crystal	symmetry	theory	result
Li7Cu2Nb3S12	P-42m	r2SCAN meta-GGA	cell volume (24 atoms) 625.2 Å³; volume per atom 26.05 Å³
FrSr2Ta3O10	P4/mmm	r2SCAN meta-GGA	cell volume 242.2 Å³; number of formula units Z 1
YNiRh	P-6m2	GGA-PBEsol	cell volume 53.15 Å³; number of atoms in the cell 3
InGa2AlP4	Cm	DFT-LDA	cell volume 335.9 Å³; number of formula units Z 2